Simulation summary

HfZrV4 (F-43m) by GGA-PBEsol -> density 8.30 g/cm3, D(EF) 1.88 per eV per atom